When cobalt(0001) on strontium oxide (001) is calculated with r²SCAN+rVV10 (remark: this method failed a lab check: a work of adhesion's change between two substrates), the work of separation W_sep is 1.00 J/m2, the min(W_sep, 2γ_metal) is 1.00 J/m2 and the contact angle is 127 °.
We ran r²SCAN+rVV10 on tetragonal Y2BiO2(101) grown on monoclinic bismuth vanadate (010) (remark: this method failed a lab check: work of separation) and found that its work of separation W_sep is 1.26 J/m2.